{"formula": "Sc2Co5ZnSi2", "sg": "P4/mbm", "xc": "DFT (r2SCAN)", "V/N [A^3/atom]": 13}